DFT results

orthorhombic FeScO3 in Pnma, orthorhombic | r2SCAN+U | total spin moment 0.00 μB per formula unit
monoclinic CuHg12Cd11O24 in C2/m, monoclinic | r2SCAN meta-GGA (remark: the magnetic order is undecided) | magnetic moment 1.00 μB per formula unit
orthorhombic W3IrB3 in Cmcm, orthorhombic | r2SCAN meta-GGA | magnetic moment per formula unit 0.00 μB
orthorhombic Li3B2O4F in Ibam, orthorhombic | r2SCAN meta-GGA | magnetic moment per formula unit 0.00 μB